r²SCAN predicts that orthorhombic Na5CmO4 (space group Immm) has a shortest Na–O distance of 2.27 angstrom and a shortest Cm–O bond length of 2.38 angstrom.
r²SCAN+U gives a (10-11)-oriented calcite-type FeBO3 surface (space group R-3c) (top layer a half-occupied layer of Fe, then O) an outward shift δz of outer Fe atoms with respect to mid-slab of -0.29 angstrom.
r²SCAN gives TbMg3 (space group Fm-3m) a NN Mg–Mg separation of 3.16 angstrom and a shortest Tb–Mg distance of 3.16 angstrom.
r²SCAN gives Y4HfIr5 (space group P4/mmm) a formation energy per atom of -0.90 eV per atom.
r²SCAN with HSE06 band edges predicts that a N dopant on a P site in alpha-FeP4 (space group P21/c) (crystallographic site 4e, x/a = 0.35, y/b = 0.11, z/c = 0.15) has an E(0/+1) - E_VBM of 0.58 eV, an E_CBM - E(0/+1) of 1.46 eV, an E(-1/0) - E_VBM of 1.71 eV and an E_CBM - E(-1/0) of 0.34 eV.
r²SCAN predicts that the 189Os Mössbauer spectrum of skutterudite LaOs4Sb12 has an Os IS (vs. 189Ir source) of 0.78 mm/s.
r²SCAN predicts that rhombohedral ScHf3Zr3N8 (space group R-3m) has a D(EF) of 0.13 per eV per atom.
r²SCAN gives orthorhombic Sr2CaAl2Ge2 (space group Immm) a σ_abs/V for a small spherical nanoparticle in water at λ = 400–700 nm of 12 μm²/μm³ and a σ_abs/V for a small spherical nanoparticle in water at λ = 700–1350 nm of 3.5 μm²/μm³.
r²SCAN predicts that orthorhombic Ca5Sn2P6 (space group Pbam) (absolute temperature 300 K) has a 50% quantile of the κL-weighted phonon frequency distribution of 52 cm⁻¹ and a 90% quantile of the κL-weighted phonon frequency distribution of 144 cm⁻¹.
r²SCAN + SOC gives orthorhombic Na2ZnSe2 (space group Ibam) a valence-band spin-orbit splitting ΔSO of 0.36 eV, a spin splitting of the valence band of 0.00 meV, a coefficient α of the SOC-induced valence-band spin splitting of 0.00 eV Å, a CB spin splitting of 0.00 meV and a k-linear conduction-band spin-splitting coefficient of 0.00 eV Å.
r²SCAN+rVV10 predicts that monoclinic CrNbRuSe6 (space group C2/m) has a maximum local magnetic moment of 2.25 μB, a saturation magnetisation μ_0M_s of 0.00 T, an absolute value of the spin polarization at EF of 0.00 % and a lowest energy among non-FM spin configurations, referenced to FM of -34 meV per magnetic atom.
HSE06 + SOC gives holes in hexagonal KNbS2 (space group P63/mmc) a thermopower at 900 K for a doping level of 1e+18 cm⁻³ of 586 μV K⁻¹, a thermopower at 900 K for a doping level of 1e+19 cm⁻³ of 394 μV K⁻¹, a thermopower at 900 K for a doping level of 1e+20 cm⁻³ of 219 μV K⁻¹ and a thermopower at 900 K for a doping level of 1e+21 cm⁻³ of 108 μV K⁻¹.